DFT results

Calculations on AgCu in P4/mmm with N12 yield an elastic-constant Debye temperature TD of 268.1 K.
With PBEsol, we obtain for TiPd2Sb in P4/mmm an elastic-constant Debye temperature TD of 311.5 K.
With BEEF-vdW, we obtain for CdZr2Al in P4/mmm an elastic-constant Debye temperature TD of 320.4 K.
Calculations on Ta2WAl in P4/mmm with r²SCAN yield an elastic-constant Debye temperature TD of 335.3 K.